First-principles data

formula  space group  method  remark  result
cubic quadruple perovskite PrMn<sub>7</sub>O<sub>12</sub>  -  r2SCAN+U  -  unit cell volume (40 atoms) 418.0 Å³
orthorhombic Ag<sub>2</sub>Nb<sub>2</sub>S<sub>5</sub>  Pnma  r²SCAN  -  cell volume 684.4 Å³; number of formula units Z 4
rhombohedral CaGaBSnO<sub>6</sub>  R3  r²SCAN  -  unit cell volume (hexagonal axes, Z = 3) 360.7 Å³
tetragonal MnPd<sub>4</sub>  I4/m  r²SCAN  not the ground state  cell volume V (10 atoms) 149.6 Å³; volume per atom 14.96 Å³
cubic V<sub>7</sub>Pd  Im-3m  MACE-MPA-0 (machine-learned potential)  -  unit cell volume (16 atoms) 215.5 Å³
orthorhombic ScNbSiGe  Pmc2<sub>1</sub>  SevenNet-l3i5 (machine-learned potential)  -  cell volume V 137.5 Å³; number of atoms in the cell 8
CsZn₂Sb₂  #139  r2SCAN+rVV10  -  unit-cell volume (Z = 2) 296.5 Å³; volume per atom 29.65 Å³
tetragonal BaSnNb<sub>2</sub>O<sub>6</sub>  P4/mmm  SevenNet-0 (machine-learned potential)  -  cell volume V (10 atoms) 140.5 Å³
trigonal TlGeSbBr<sub>6</sub>  P312  PET-OMAD-S (machine-learned potential)  -  unit cell volume 313.9 Å³; number of formula units Z 1
Li4CrSbO6  C2  r2SCAN+U  -  conventional cell volume 219.6 Å³; number of formula units Z 2
rhombohedral RbLa<sub>2</sub>ThSb<sub>2</sub>Te<sub>2</sub>  R-3m  r2SCAN+rVV10  -  volume of the unit cell (hexagonal axes, 24 atoms) 877.0 Å³; volume per atom 36.54 Å³
monoclinic Ni<sub>2</sub>AuAgPb<sub>4</sub>  P2/m  r2SCAN+rVV10  -  cell volume (Z = 1) 170.5 Å³
Co3Ag2Cu2  C2/m  MACE-MPA-0 (machine-learned potential)  -  cell volume V (14 atoms) 188.5 Å³; volume per atom 13.46 Å³
monoclinic ZrTiTe<sub>4</sub>  P2/m  BEEF-vdW  -  unit-cell volume 181.2 Å³; number of formula units Z 1
rutile SnO2  P42/mnm  PET-OMAD-S (machine-learned potential)  -  volume of the conventional unit cell 73.08 Å³; number of formula units Z 2
marcasite-type CrSb<sub>2</sub>  -  r2SCAN+rVV10  -  cell volume 138.4 Å³; number of formula units Z 2; volume per atom 23.06 Å³
orthorhombic Al<sub>3</sub>B<sub>3</sub>N<sub>4</sub>As<sub>2</sub>  Amm2  rev-vdW-DF2  -  unit cell volume (24 atoms) 326.3 Å³
monoclinic MgZnBr<sub>4</sub>  P2/m  PBE+D3(BJ)  -  unit cell volume 154.3 Å³; number of formula units Z 1
monoclinic PbHgInF<sub>7</sub>  Cm  HSE  -  unit cell volume (20 atoms) 320.2 Å³
rock-salt MnN  -  r²SCAN  -  volume of the unit cell 73.44 Å³; number of atoms in the cell 8; volume per atom 9.180 Å³
FeBr2  I-42d  r2SCAN+U+rVV10  -  unit cell volume 355.6 Å³; number of formula units Z 4
rhombohedral Th<sub>2</sub>GeN<sub>2</sub>Se<sub>2</sub>  R-3m  r²SCAN  -  volume of the unit cell (hexagonal axes) 442.9 Å³; number of formula units Z 3
orthorhombic Nb<sub>2</sub>CoAl<sub>3</sub>  Cmmm  PET-OMat-S (machine-learned potential)  -  volume of the conventional unit cell 185.2 Å³; number of formula units Z 2
trigonal SrTaSbO<sub>6</sub>  P312  GGA-PBEsol  -  cell volume (Z = 1) 130.6 Å³
cubic CaCu  Pm-3m  r²SCAN  -  volume of the unit cell (2 atoms) 44.02 Å³
ScCu2NiB  P4/mmm  DFT-LDA  -  cell volume V (5 atoms) 59.62 Å³
tetragonal TiNbO<sub>4</sub>  I-4m2  r²SCAN  -  unit cell volume (12 atoms) 148.5 Å³
wurtzite MgO  -  PBE+D3(BJ)  -  unit cell volume (4 atoms) 47.47 Å³
rhombohedral Cu<sub>2</sub>Fe<sub>3</sub>PdO<sub>8</sub>  R-3m  r²SCAN  -  unit cell volume (hexagonal axes, Z = 3) 449.4 Å³
tetragonal Cu<sub>2</sub>GaAsSe<sub>4</sub>  I-4  PET-OMat-S+D3(BJ) (machine-learned potential)  -  volume of the unit cell (16 atoms) 366.4 Å³
orthorhombic W<sub>2</sub>MoSi<sub>6</sub>  C222  GGA-PBEsol  -  cell volume V 238.8 Å³; number of atoms in the cell 18; volume per atom 13.26 Å³
Ta8CoPd3  P4/mmm  EAM (force field)  doubtful: it relaxed to a cell whose proportions differ from the given one's by over 8%  unit cell volume 196.5 Å³; number of atoms in the cell 12